Calculated properties

formula & space group & theory & result \\
\hline
Cd$_2$SSe & Pmc2$_1$, No. 26 & PBE+D3(BJ) & unit cell volume 218.0 Å³; number of formula units Z 2 \\
L12 AuCu$_3$ & - & PET-MAD-S 1.6 (machine-learned potential) & unit cell volume (4 atoms) 52.48 Å³ \\